| formula | space group | functional | remark | result |
|---|---|---|---|---|
| La2CdSe4 | No. 122 | r²SCAN+rVV10 | - | net magnetic moment 0.00 μB per formula unit |
| Co8Mn3FeGa4 | No. 221 | r2SCAN | another spin order may be lower | net magnetic moment 19.04 μB/formula unit |